Simulation summary

- BaLaI$_{5}$ (space group C2/c): PET-OMat-S (machine-learned potential) volume 41.5 Å^3/atom
- SrMgV(PO$_{4}$)$_{2}$ (space group P-1), for T = 300 K: r2SCAN+U ω at 50% κ$_{ph}$ accumulation 60 1/cm, ω at 90% κ$_{ph}$ accumulation 180 1/cm
- VRuPt2 (space group P4/mmm): r²SCAN T$_{C}$ 466 K, mean-field transition temperature T$_{MF}$ 575 K, Weiss temperature 575 K, total magnon bandwidth W$_{mag}$ 421 meV
- HfTaNb$_{2}$ (space group Fm-3m): r²SCAN ε″ (interband, 0.5 eV) 65, ε″ (interband, 0.75 eV) 25, ε″ (interband, 1 eV) 19, ε″ (interband, 1.25 eV) 16, ε″ (interband, 1.5 eV) 11, ε″ (interband, 2 eV) 6.1